## Ag2 Ga1 Sr1 in R-3m, #166, under uniaxial strain of +1.6% in the [1-100] direction, other dimensions fixed
PBEsol results
lowest zone-center optical phonon frequency (negative if imaginary): 45.15 cm⁻¹

## La1 Pt2 Sc1 Zn1 in I-4m2, #119, (001)-plane biaxial strain: +3%, cell clamped out of plane
HSE06 results
lowest zone-center optical phonon frequency (negative if imaginary): 58.85 cm⁻¹